Calculated properties

Zn8V (I4/mmm) by r2SCAN => formation energy from the elements 0.01 eV atom⁻¹